Within r2SCAN meta-GGA, Mg2TeO5 (Cmcm) is found to have a V/N of 12.2 Å^3/atom.